First-principles data

## ScNb2Fe9 in R-3m
r²SCAN + spin-orbit coupling results
magnetic hardness parameter √(K/(μ₀M_s²)): 0.53
theoretical maximum energy product: 336 kJ/m³
magnetization due to electron spin: 1.30 T